Simulation summary

formula & symmetry & functional & longest distance from Ca to its first shell of neighbours [Å] \\
\hline
CaMgMo2N6 & P1 & r²SCAN & 2.644 \\